Simulation summary

compound & space group & functional & result \\
\hline
PbNaClF$_{2}$ & Cmcm, no. 63 & DFT-r2SCAN & principal EFG component V$_{zz}$ at the Cl site -1.13 ×10²¹ V/m²; EFG asymmetry parameter η at the Cl site 0.09; magnitude of e²qQ/h at the Cl site 2.23 MHz; highest zero-field quadrupole resonance frequency of the Cl nuclei 1.12 MHz; principal EFG component V$_{zz}$ at the F site 3.78 ×10²¹ V/m²; EFG asymmetry parameter η at the F site 0.72 \\
Ba$_{7}$ZrB$_{6}$O$_{18}$ & R$\bar{3}$, no. 148 & DFT-r2SCAN & principal EFG component V$_{zz}$ at the Zr site 2.63 ×10²¹ V/m²; EFG asymmetry parameter η at the Zr site 0.00; magnitude of e²qQ/h at the Zr site 11.2 MHz; highest zero-field quadrupole resonance frequency of the Zr nuclei 3.36 MHz; principal EFG component V$_{zz}$ at the B site 2.58 ×10²¹ V/m²; EFG asymmetry parameter η at the B site 0.37 \\
ZrSc$_{2}$O & Cmmm, no. 65 & DFT-r2SCAN & principal EFG component V$_{zz}$ at the Sc site 2.97 ×10²¹ V/m²; EFG asymmetry parameter η at the Sc site 0.91; magnitude of e²qQ/h at the Sc site 15.8 MHz; highest zero-field quadrupole resonance frequency of the Sc nuclei 3.08 MHz; principal EFG component V$_{zz}$ at the O site 4.08 ×10²¹ V/m²; EFG asymmetry parameter η at the O site 0.56 \\
BaAg2ZnF8 & P-1 & DFT-r2SCAN & principal EFG component V$_{zz}$ at the Zn site -3.09 ×10²¹ V/m²; EFG asymmetry parameter η at the Zn site 0.99; magnitude of e²qQ/h at the Zn site 9.12 MHz; highest zero-field quadrupole resonance frequency of the Zn nuclei 2.42 MHz \\
Sc$_{2}$LiCl$_{6}$ & R3, no. 146 & DFT-r2SCAN & principal EFG component V$_{zz}$ at the Li site -0.016 ×10²¹ V/m²; EFG asymmetry parameter η at the Li site 0.00; magnitude of e²qQ/h at the Li site 0.016 MHz; highest zero-field quadrupole resonance frequency of the Li nuclei 0.008 MHz \\
AlIn$_{3}$Pt$_{2}$Sc$_{2}$ & Cm, no. 8 & DFT-r2SCAN & principal EFG component V$_{zz}$ at the Al site 2.39 ×10²¹ V/m²; EFG asymmetry parameter η at the Al site 0.22; magnitude of e²qQ/h at the Al site 8.48 MHz; highest zero-field quadrupole resonance frequency of the Al nuclei 2.52 MHz \\
AuCaSi & C2/m, no. 12 & DFT-r2SCAN & principal EFG component V$_{zz}$ at the Ca site 0.50 ×10²¹ V/m²; EFG asymmetry parameter η at the Ca site 0.11; magnitude of e²qQ/h at the Ca site 0.497 MHz; highest zero-field quadrupole resonance frequency of the Ca nuclei 0.106 MHz; principal EFG component V$_{zz}$ at the Si site 2.37 ×10²¹ V/m²; EFG asymmetry parameter η at the Si site 0.38 \\
Ag$_{3}$Sc & Pmmn, no. 59 & DFT-r2SCAN & principal EFG component V$_{zz}$ at the Sc site -0.67 ×10²¹ V/m²; EFG asymmetry parameter η at the Sc site 0.94; magnitude of e²qQ/h at the Sc site 3.59 MHz; highest zero-field quadrupole resonance frequency of the Sc nuclei 0.696 MHz \\
PbFrSb & C2/m, no. 12 & r2SCAN+rVV10 & principal EFG component V$_{zz}$ at the Fr site -9.05 ×10²¹ V/m²; EFG asymmetry parameter η at the Fr site 0.52; principal EFG component V$_{zz}$ at the Pb site 14.0 ×10²¹ V/m²; EFG asymmetry parameter η at the Pb site 0.68; principal EFG component V$_{zz}$ at the Sb site -14.3 ×10²¹ V/m²; EFG asymmetry parameter η at the Sb site 0.12 \\
Pd$_{12}$VY$_{3}$ & P4/mmm, no. 123 & DFT-r2SCAN & principal EFG component V$_{zz}$ at the V site -1.09 ×10²¹ V/m²; EFG asymmetry parameter η at the V site 0.00; magnitude of e²qQ/h at the V site 1.36 MHz; highest zero-field quadrupole resonance frequency of the V nuclei 0.292 MHz \\
Ca$_{2}$SrSi$_{6}$ & C2/m, no. 12 & DFT-r2SCAN & principal EFG component V$_{zz}$ at the Sr site 1.98 ×10²¹ V/m²; EFG asymmetry parameter η at the Sr site 0.48; magnitude of e²qQ/h at the Sr site 14.6 MHz; highest zero-field quadrupole resonance frequency of the Sr nuclei 2.39 MHz; principal EFG component V$_{zz}$ at the Ca site 1.15 ×10²¹ V/m²; EFG asymmetry parameter η at the Ca site 0.23 \\
Zr$_{4}$ZnS$_{8}$ & R$\bar{3}$m, no. 166 & DFT-r2SCAN & principal EFG component V$_{zz}$ at the Zn site 0.24 ×10²¹ V/m²; EFG asymmetry parameter η at the Zn site 0.00; magnitude of e²qQ/h at the Zn site 0.694 MHz; highest zero-field quadrupole resonance frequency of the Zn nuclei 0.208 MHz \\
NbCs$_{3}$OS$_{3}$ & R3m, no. 160 & r2SCAN+rVV10 & principal EFG component V$_{zz}$ at the S site -1.12 ×10²¹ V/m²; EFG asymmetry parameter η at the S site 0.34; magnitude of e²qQ/h at the S site 1.88 MHz; highest zero-field quadrupole resonance frequency of the S nuclei 0.959 MHz \\
ZnNiMg$_{14}$ & Amm2, no. 38 & DFT-r2SCAN & principal EFG component V$_{zz}$ at the Ni site -0.49 ×10²¹ V/m²; EFG asymmetry parameter η at the Ni site 0.31; magnitude of e²qQ/h at the Ni site 1.91 MHz; highest zero-field quadrupole resonance frequency of the Ni nuclei 0.970 MHz; principal EFG component V$_{zz}$ at the Zn site 0.77 ×10²¹ V/m²; EFG asymmetry parameter η at the Zn site 0.61 \\
Sn$_{2}$CuPd$_{4}$La & R$\bar{3}$m, no. 166 & DFT-r2SCAN & principal EFG component V$_{zz}$ at the La site -4.73 ×10²¹ V/m²; EFG asymmetry parameter η at the La site 0.00; magnitude of e²qQ/h at the La site 23.6 MHz; highest zero-field quadrupole resonance frequency of the La nuclei 5.05 MHz; principal EFG component V$_{zz}$ at the Cu site 0.07 ×10²¹ V/m²; EFG asymmetry parameter η at the Cu site 0.00 \\
Au$_{3}$V$_{4}$Nb$_{2}$C$_{3}$ & C2/c, no. 15 & DFT-r2SCAN & principal EFG component V$_{zz}$ at the Nb site 4.28 ×10²¹ V/m²; EFG asymmetry parameter η at the Nb site 0.08; magnitude of e²qQ/h at the Nb site 33.1 MHz; highest zero-field quadrupole resonance frequency of the Nb nuclei 5.52 MHz \\
CuBaF$_{6}$ & R$\bar{3}$m, no. 166 & DFT-r2SCAN & principal EFG component V$_{zz}$ at the Ba site 10.2 ×10²¹ V/m²; EFG asymmetry parameter η at the Ba site 0.00; magnitude of e²qQ/h at the Ba site 58.0 MHz; highest zero-field quadrupole resonance frequency of the Ba nuclei 29.0 MHz; principal EFG component V$_{zz}$ at the Cu site 0.25 ×10²¹ V/m²; EFG asymmetry parameter η at the Cu site 0.00 \\
Ag$_{2}$TlPO$_{4}$ & I222, no. 23 & DFT-r2SCAN & principal EFG component V$_{zz}$ at the Tl site -7.17 ×10²¹ V/m²; EFG asymmetry parameter η at the Tl site 0.35; principal EFG component V$_{zz}$ at the Ag site 8.16 ×10²¹ V/m²; EFG asymmetry parameter η at the Ag site 0.72; principal EFG component V$_{zz}$ at the P site -0.155 ×10²¹ V/m²; EFG asymmetry parameter η at the P site 0.66 \\
germanium phosphide & R$\bar{3}$m, no. 166 & r2SCAN+rVV10 & principal EFG component V$_{zz}$ at the Ge site -1.49 ×10²¹ V/m²; EFG asymmetry parameter η at the Ge site 0.00; magnitude of e²qQ/h at the Ge site 7.07 MHz; highest zero-field quadrupole resonance frequency of the Ge nuclei 1.18 MHz; principal EFG component V$_{zz}$ at the P site -5.48 ×10²¹ V/m²; EFG asymmetry parameter η at the P site 0.00 \\
C$_{12}$H$_{14}$BrCuN$_{2}$ & P$\bar{1}$, no. 2 & r2SCAN+rVV10 & principal EFG component V$_{zz}$ at the Cu site 14.2 ×10²¹ V/m²; EFG asymmetry parameter η at the Cu site 0.40; magnitude of e²qQ/h at the Cu site 75.7 MHz; highest zero-field quadrupole resonance frequency of the Cu nuclei 38.8 MHz; principal EFG component V$_{zz}$ at the Br site 11.1 ×10²¹ V/m²; EFG asymmetry parameter η at the Br site 0.24 \\
Ti$_{2}$HfS & Cmcm, no. 63 & DFT-r2SCAN & principal EFG component V$_{zz}$ at the Hf site 23.3 ×10²¹ V/m²; EFG asymmetry parameter η at the Hf site 0.04; magnitude of e²qQ/h at the Hf site 1900 MHz; highest zero-field quadrupole resonance frequency of the Hf nuclei 407 MHz; principal EFG component V$_{zz}$ at the Ti site -2.43 ×10²¹ V/m²; EFG asymmetry parameter η at the Ti site 0.24 \\
PaFeRbO$_{5}$ & C2/c, no. 15 & r2SCAN+U & principal EFG component V$_{zz}$ at the Rb site -7.79 ×10²¹ V/m²; EFG asymmetry parameter η at the Rb site 0.99; magnitude of e²qQ/h at the Rb site 25.1 MHz; highest zero-field quadrupole resonance frequency of the Rb nuclei 14.5 MHz; principal EFG component V$_{zz}$ at the Fe site 3.56 ×10²¹ V/m²; EFG asymmetry parameter η at the Fe site 0.11 \\
Mg9InGa2 & P4/mmm & DFT-r2SCAN & principal EFG component V$_{zz}$ at the In site -0.19 ×10²¹ V/m²; EFG asymmetry parameter η at the In site 0.00; magnitude of e²qQ/h at the In site 3.50 MHz; highest zero-field quadrupole resonance frequency of the In nuclei 0.583 MHz; principal EFG component V$_{zz}$ at the Ga site -0.02 ×10²¹ V/m² \\
Al$_{3}$RhY$_{10}$ & P6$_{3}$/mmc, no. 194 & DFT-r2SCAN & principal EFG component V$_{zz}$ at the Rh site 15.5 ×10²¹ V/m²; EFG asymmetry parameter η at the Rh site 0.00; principal EFG component V$_{zz}$ at the Al site -1.42 ×10²¹ V/m²; EFG asymmetry parameter η at the Al site 0.64; magnitude of e²qQ/h at the Al site 5.04 MHz; highest zero-field quadrupole resonance frequency of the Al nuclei 1.41 MHz \\
SnIr$_{4}$Mg$_{5}$ & C2/m, no. 12 & DFT-r2SCAN & principal EFG component V$_{zz}$ at the Sn site 9.45 ×10²¹ V/m²; EFG asymmetry parameter η at the Sn site 0.52 \\
Al$_{8}$Cu$_{4}$Ca & I4/mmm, no. 139 & DFT-r2SCAN & principal EFG component V$_{zz}$ at the Ca site 0.06 ×10²¹ V/m²; EFG asymmetry parameter η at the Ca site 0.00; magnitude of e²qQ/h at the Ca site 0.059 MHz; highest zero-field quadrupole resonance frequency of the Ca nuclei 0.013 MHz; principal EFG component V$_{zz}$ at the Cu site -1.97 ×10²¹ V/m²; EFG asymmetry parameter η at the Cu site 0.65 \\
SnGaAg$_{2}$ & P2$_{1}$/m, no. 11 & DFT-r2SCAN & principal EFG component V$_{zz}$ at the Ag site 5.32 ×10²¹ V/m²; EFG asymmetry parameter η at the Ag site 0.56; principal EFG component V$_{zz}$ at the Ga site -7.67 ×10²¹ V/m²; EFG asymmetry parameter η at the Ga site 0.75; magnitude of e²qQ/h at the Ga site 31.7 MHz; highest zero-field quadrupole resonance frequency of the Ga nuclei 17.3 MHz \\
FeZr$_{3}$ & Immm, no. 71 & DFT-r2SCAN & principal EFG component V$_{zz}$ at the Fe site 1.20 ×10²¹ V/m²; EFG asymmetry parameter η at the Fe site 0.04 \\
WMo4 & I4/m & DFT-r2SCAN & principal EFG component V$_{zz}$ at the W site 0.50 ×10²¹ V/m²; EFG asymmetry parameter η at the W site 0.00; principal EFG component V$_{zz}$ at the Mo site 0.81 ×10²¹ V/m²; EFG asymmetry parameter η at the Mo site 0.83; magnitude of e²qQ/h at the Mo site 0.430 MHz; highest zero-field quadrupole resonance frequency of the Mo nuclei 0.117 MHz \\
CoBiBaO$_{4}$ & P$\bar{1}$, no. 2 & r2SCAN+U & principal EFG component V$_{zz}$ at the Ba site 12.9 ×10²¹ V/m²; EFG asymmetry parameter η at the Ba site 0.71; magnitude of e²qQ/h at the Ba site 73.4 MHz; highest zero-field quadrupole resonance frequency of the Ba nuclei 39.7 MHz; principal EFG component V$_{zz}$ at the Bi site -68.1 ×10²¹ V/m²; EFG asymmetry parameter η at the Bi site 0.48 \\
Ti$_{4}$GaTe$_{8}$ & F$\bar{4}$3m, no. 216 & r2SCAN+rVV10 & principal EFG component V$_{zz}$ at the Ga site -1.58 ×10²¹ V/m²; EFG asymmetry parameter η at the Ga site 0.00; magnitude of e²qQ/h at the Ga site 6.55 MHz; highest zero-field quadrupole resonance frequency of the Ga nuclei 3.28 MHz; principal EFG component V$_{zz}$ at the Ti site -2.64 ×10²¹ V/m²; EFG asymmetry parameter η at the Ti site 0.70 \\
ZrPSe & Immm, no. 71 & DFT-r2SCAN & principal EFG component V$_{zz}$ at the Zr site -2.66 ×10²¹ V/m²; EFG asymmetry parameter η at the Zr site 0.54; magnitude of e²qQ/h at the Zr site 11.3 MHz; highest zero-field quadrupole resonance frequency of the Zr nuclei 3.23 MHz; principal EFG component V$_{zz}$ at the P site 8.71 ×10²¹ V/m²; EFG asymmetry parameter η at the P site 0.38 \\